Simulation summary

[DFT-r2SCAN] TiTaGe2As2 [P4mm]: mean atoms-in-molecules (AIM) basin volume for Ti = 10.2 Å^3, mean atoms-in-molecules (AIM) basin volume for Ta = 14.2 Å^3, mean atoms-in-molecules (AIM) basin volume for Ge = 17.1 Å^3, mean atoms-in-molecules (AIM) basin volume for As = 20.8 Å^3
[r²SCAN+U] WCr₂CuO₈ [#65]: calculated band-gap energy = 0.00 eV
[r²SCAN+rVV10] MgBrCl [#11]: electron effective mass m* (in-plane) = 0.32 m_e, conduction-band density-of-states effective mass = 0.34 m_e, CB effective density of states at 300 K = 4.9e+18 per cm³, energy separation to the next conduction band = 0.92 eV, effective mass of holes = 1.6 m_e, hole eff. mass (in-plane) = 1.3 m_e
[DFT-r2SCAN] GeAs [#160]: elastic shear modulus = 20 GPa, tensile modulus = 47 GPa
[r²SCAN+rVV10] Sc₇PtBr₁₂ [#148]: opposite-spin valence band edge below the VBM = 0.32 eV, E_CBM(opposite spin) − E_CBM = 0.09 eV
[r²SCAN+rVV10] KLi2AsSe4 [I-42m]: V_zz(Se) = 51.9 ×10²¹ V/m², EFG asymmetry parameter η at the Se site = 0.12
[r²SCAN+U] V₃TiO₈ [#9]: elastic shear modulus = 61.5 GPa, tensile modulus = 165 GPa, Poisson's ratio ν = 0.34, crystal density = 3.92 g/cm3, bulk modulus = 168 GPa, Ranganathan–Ostoja-Starzewski anisotropy index = 0.19
[r²SCAN+rVV10] NiCa₂Ge [#160]: hyperbolic bandwidth = 0.15 eV, ⟨ε_2^inter⟩ (800–2500 nm) = 25
[SevenNet-0 (machine-learned potential)] Ta2NbRu6Pt3 [C2/m], at 8 GPa: minimum optical phonon frequency ω_min at the Γ point (imaginary modes negative) = 60.51 cm-1
[DFT-r2SCAN] Au₅Pt₃La₄ [#6]: C46 = -0.8 GPa
[DFT-r2SCAN] CuPt₃Ca₄ [#25]: average partial charge on calcium by Bader partitioning = 1.37 e, average partial charge on platinum by Bader partitioning = -1.56 e, average partial charge on copper by Bader partitioning = -0.80 e
[r²SCAN+rVV10] I4/mmm NbGa3(112) on F-43m ZnS(110), fit 2: minimum distance across the interface d_min = 2.51 Å, potential step due to the interface dipole = -0.394 eV
[HSE03] Zn₃Ag₉Sr [#12]: average DOS within approximately ±0.4 eV of the Fermi level = 0.306 states/eV per atom
[DFT-r2SCAN] FeMg₂H₆ [#225]: crystal density = 2.85 g/cm3, formation energy ΔE_cp relative to the most competing phases = -132 meV per atom, cohesive energy = 2.78 eV per atom [measured: density 2.74 g/cm³]
[r²SCAN+SOC] ZrAlCuS₄ [#74], electron transport (remark: The undoped crystal's own electrons and holes change the coefficient by 10 μV/K or more up to 10¹⁸ per cm³ at 300 K, up to 10¹⁹ at 600 K and up to 10¹⁹ at 900 K, and the second set's often at heavier doping and lower temperature too. Those values hang on the gap, and on giving electrons and holes the same relaxation time. r2SCAN usually makes a gap too narrow. HSE06 gives these bands a gap of 0.86 eV): S (300 K, doping 1e+18 cm⁻³) = -299 μV/K, S (300 K, doping 1e+19 cm⁻³) = -139 μV/K, S (300 K, doping 1e+20 cm⁻³) = -49 μV/K
[PBE0] rock-salt MnO [Fm-3m]: calculated minimum direct band gap = 4.34 eV
[HSE06+SOC] GaMgAgF₆ [#163], electron transport: (PF/τ)_max (300 K) = 3.0 ×10¹⁰ W/(m K² s), (PF/τ)_max (900 K) = 17 ×10¹⁰ W/(m K² s)
[r²SCAN+U] NaTi8O13 [P1]: ΔE_hull = 39 meV per atom, crystal density = 4.00 g/cm3
[DFT-r2SCAN] Sm₄N₂S₃ [#12] (remark: 4f levels left out): hydrostatic pressure coefficient of the energy gap = -42.3 meV/GPa, calculated ∂E_g/∂(ln V) = 3.25 eV, calculated logarithmic volume derivative of the minimum direct bandgap = 3.58 eV, bulk modulus = 76.9 GPa
[DFT-r2SCAN] Ga₄V₂Hf [#139]: average phonon frequency of the Hf atoms = 109 cm-1, average phonon frequency of the V atoms = 239 cm-1, average phonon frequency of the Ga atoms = 177 cm-1
[DFT-r2SCAN] CoV₅ [#65], +1.5% biaxial strain in the (001) plane: mean atomic volume = 12.7 A^3/atom
[DFT-r2SCAN] FeLaSi₂ [#62]: mean atomic volume = 18.7 A^3/atom
[r²SCAN+rVV10] C₁₄H₁₅FO₃S [#2]: energy spacing of the two uppermost valence bands = 0.01 eV
[DFT-r2SCAN] CuPdNi₂Sc₄ [#166]: n(Cu 3d) per atom summed over filled states = 9.7, E_F-referenced center of mass of the occupied Cu 3d partial DOS = -3.51 eV